Simulation summary

Crystal  Space group  Theory  Mean Bader basin volume (Fe) [Å³]  Mean Bader basin volume (Al) [Å³]  Mean Bader basin volume (Ge) [Å³]
FeAl<sub>6</sub>Ge<sub>2</sub>  P-62m, #189  r2SCAN  29.8  9.4  28.1